Calculated properties

- ordered Sr$_{0.25}$Ca$_{0.75}$Ag$_{2}$ (R3m): r2SCAN permittivity at 633 nm (ε1) -12, permittivity at 633 nm (ε2) 4.3
- La$_{5}$InAl$_{5}$ (P$\bar{6}$m2): r2SCAN permittivity at 633 nm (ε1) -2.4, permittivity at 633 nm (ε2) 25
- BaPdPtSn$_{2}$ (I$\bar{4}$m2): r2SCAN permittivity at 633 nm (ε1) -3.6, permittivity at 633 nm (ε2) 8.9
- La2Pt4Sn3Ge (P-4m2): r2SCAN permittivity at 633 nm (ε1) -3.3, permittivity at 633 nm (ε2) 14
- Ca5Si4 (C2/m): r2SCAN permittivity at 633 nm (ε1) 13, permittivity at 633 nm (ε2) 12
- SrNi$_{4}$In (F$\bar{4}$3m): r2SCAN permittivity at 633 nm (ε1) -12, permittivity at 633 nm (ε2) 14
- La2FeCo (R3m): r2SCAN+rVV10 permittivity at 633 nm (ε1) 1.3, permittivity at 633 nm (ε2) 25
- Mg5Ga3 (Fmmm): r2SCAN permittivity at 633 nm (ε1) -26, permittivity at 633 nm (ε2) 27
- BaAg$_{3}$Ga (Fmm2): r2SCAN permittivity at 633 nm (ε1) -10, permittivity at 633 nm (ε2) 16
- Zr$_{3}$Si (I4/mmm): r2SCAN permittivity at 633 nm (ε1) -2.2, permittivity at 633 nm (ε2) 22
- TaW$_{2}$Mo (Imm2): r2SCAN permittivity at 633 nm (ε1) -2.0, permittivity at 633 nm (ε2) 25
- Pd$_{7}$As$_{2}$Se$_{2}$ (C2/m): r2SCAN permittivity at 633 nm (ε1) -4.1, permittivity at 633 nm (ε2) 17
- Ti$_{3}$Co$_{2}$Ag (P4/mmm): r2SCAN permittivity at 633 nm (ε1) 2.6, permittivity at 633 nm (ε2) 16
- AgAuTe (F$\bar{4}$3m): r2SCAN permittivity at 633 nm (ε1) 9.4, permittivity at 633 nm (ε2) 8.1
- TiSe$_{2}$ (titanium(IV) selenide) (R$\bar{3}$m): r2SCAN+rVV10 permittivity at 633 nm (ε1) -0.90, permittivity at 633 nm (ε2) 7.8
- ordered In$_{0.5}$Ga$_{0.5}$Sn$_{3}$ (P4/mmm): r2SCAN permittivity at 633 nm (ε1) -40, permittivity at 633 nm (ε2) 31
- Pd4Au3Pb (I4/mmm): r2SCAN permittivity at 633 nm (ε1) -5.8, permittivity at 633 nm (ε2) 19
- YRuBN (P4/nmm): r2SCAN permittivity at 633 nm (ε1) 0.53, permittivity at 633 nm (ε2) 9.1
- Cu (copper) (R$\bar{3}$m): r2SCAN permittivity at 633 nm (ε1) -12, permittivity at 633 nm (ε2) 14
- BaCu5Ga7 (Imm2): r2SCAN permittivity at 633 nm (ε1) -15, permittivity at 633 nm (ε2) 32
- Ca$_{2}$ScMgO (P4/mmm): r2SCAN permittivity at 633 nm (ε1) -1.1, permittivity at 633 nm (ε2) 9.4
- PaPd6In (P4/mmm): r2SCAN permittivity at 633 nm (ε1) 10, permittivity at 633 nm (ε2) 32
- C40 tantalum disilicide: r2SCAN permittivity at 633 nm (ε1) 20, permittivity at 633 nm (ε2) 15
- TiMnPtGa (F$\bar{4}$3m): r2SCAN permittivity at 633 nm (ε1) 11, permittivity at 633 nm (ε2) 25